DFT results

| Crystal | Space group | Functional | Formation energy per atom [eV/atom] | experimental value |
|---|---|---|---|---|
| WOI2Br2 | C2/m | r²SCAN+rVV10 | -0.82 | - |
| L11 CoPt | R-3m | r²SCAN | -0.05 | CoPt (P4/mmm): formation enthalpy = -26.8 kJ/mol (ordered) |
| ordered Cd0.2Hg0.8S0.4Se0.6 | Imm2 | HSE | -0.38 | - |
| alpha-quartz SiO2 | - | GGA-PBEsol | -2.88 | formation enthalpy = -910.94 kJ/mol (alpha, 298 K) |